DFT results

La2Rh2Zn15 (R-3m); r²SCAN; total spin moment 0.00 μB per formula unit
La4As3S (R-3m); r2SCAN+rVV10; total magnetic moment 0.00 μB per formula unit
Ba2SeCl2 (P-3m1); r²SCAN; net magnetic moment 0.00 μB per formula unit
Na4SI2 (I4/mmm); HSEsol; magnetic moment per formula unit 0.00 μB
Ga2Ag3Dy (P6/mmm); PBEsol+SOC (remark: another spin order may be lower); total magnetic moment per formula unit 4.64 μB
CuZn3InS5 (C2221); r2SCANh; total spin moment per formula unit 0.00 μB
BaAgCoF6 (P1); r2SCAN+U; net magnetic moment 0.00 μB/formula unit
SnCo6O8 (I4/mmm); PBE+U; total magnetic moment per formula unit 0.00 μB
GaRh3Te (P4/nmm); r²SCAN; net magnetic moment 0.00 μB/formula unit
GaSbCl6 (Cc); r2SCAN+rVV10; total magnetic moment per formula unit 0.00 μB
Sc4MgN4 (I4/m); r²SCAN; total magnetic moment 0.00 μB per formula unit
Rb2GeSe3 (C2/m); r2SCAN+rVV10; total magnetic moment per formula unit 0.00 μB
HfAg2SiO5 (Fmmm); r²SCAN; net moment 0.00 μB/formula unit
Pd12HfLa3 (P4/mmm); r²SCAN; magnetic moment per formula unit 0.00 μB
IrFeMnSi (P4/nmm); r²SCAN (remark: the magnetic order is undecided); magnetic moment 0.00 μB per formula unit
AlCo4Fe2Si (P4/nmm); r²SCAN (remark: another spin order may be lower); total magnetic moment 11.00 μB per formula unit
Cr3AlMn2S8 (R-3m); r²SCAN; total magnetic moment 0.00 μB/formula unit
L12 Ga3Sc (Pm-3m); r²SCAN; total spin moment per formula unit 0.00 μB
Ni4Mn4Co4Cu3Fe (I4mm); PBE (remark: another spin order may be lower); net magnetic moment per f.u. 20.97 μ_B
Cu2CeLa3O8 (Amm2); r²SCAN; net magnetic moment 0.15 μB per formula unit
ScSiCl (P4/nmm); r²SCAN; magnetic moment 0.00 μB/formula unit
Cd3NaCsS4 (R3m); r²SCAN; magnetic moment 0.00 μB per formula unit
LiLa3Al2 (P-3m1); r²SCAN; total spin moment per formula unit 0.00 μB
InCo2Se2 (I4/mmm); r2SCAN+rVV10; magnetic moment 0.00 μB/formula unit